formula & space group & system & functional & remark & electron effective mass m* [m₀] \\
\hline
tetragonal Na4GeS4 & P-421c & - & r²SCAN & - & 0.81 \\
monoclinic YBiO4 & P2/c & - & r²SCAN & - & 0.39 \\
monoclinic K2Tl3PuO6 & C2/m & - & r²SCAN & - & 3.90 \\
AgMg2InTe4 & I-42m & - & r2SCAN+rVV10 & - & 0.18 \\
triclinic MgCdCoAs2O8 & P1 & -0.8% biaxial strain in the (001) plane & PBEsol & doubtful & 7.50 \\
orthorhombic CsGdHgTe3 & Cmcm & - & r2SCAN+rVV10 & - & 0.36 \\
Ba4Ru3TaO12 & R-3m & - & r²SCAN & - & 6.70 \\
monoclinic TlGaCl2F4 & C2/m & - & BLYP & - & 0.72 \\
OsGe & P213 & - & PBEsol & doubtful & 4.87 \\
Cs2HgF4 & I4/mmm & - & r²SCAN & - & 0.64 \\
BeSe & P-3m1 & - & r2SCAN+D3(BJ) & - & 0.48 \\
rhombohedral YInS2 & R-3m & - & HSE06 with spin-orbit coupling where it matters, over all directions & - & 0.88 \\
orthorhombic Cs2VI2Cl4 & Immm & - & r2SCAN+U+rVV10 & - & 2.80 \\
Ag2In2TeSe3 & C2 & - & HSE06 & - & 0.09 \\
trigonal ordered BaI1.5Br0.5 & P-3m1 & - & r²SCAN & doubtful: two programs disagree under PBEsol & 0.47 \\
LiNbIrTl & F-43m & on the lattice of LiNbIrAl & LDA (VWN) & - & 0.34 \\